Computed values

r2SCAN+rVV10 predicts that Bi2IrO5 (space group No. 12) has a cell volume of 465.0 Å³ and a number of atoms in the cell of 32. r2SCAN predicts that Cs2N3Br (space group P4/mbm) has a cell volume of 333.9 Å³, a number of formula units Z of 2 and a volume per atom of 27.83 Å³. r2SCAN gives Al4N3As (space group No. 166) a unit cell volume (hexagonal axes, Z = 3) of 258.8 Å³. r2SCAN gives TlSrLaCuO5 (space group No. 99) a unit cell volume of 125.9 Å³ and a number of atoms in the cell of 9. r2SCAN predicts that SrCaHf3O8 (space group Cm) has a volume of the conventional unit cell (26 atoms) of 379.7 Å³. vdW-DF-cx predicts that BeHg2Zn2Se5 (space group I-4m2) has a unit-cell volume of 478.4 Å³ and a number of formula units Z of 2. r2SCAN gives TaCo2 (space group No. 2) (remark: doubtful: the cell isn't fully relaxed) a unit-cell volume of 77.20 Å³, a number of atoms in the cell of 6 and a volume per atom of 12.87 Å³. r2SCAN gives MgSnF4 (space group No. 36) a cell volume V of 334.8 Å³ and a number of formula units Z of 4.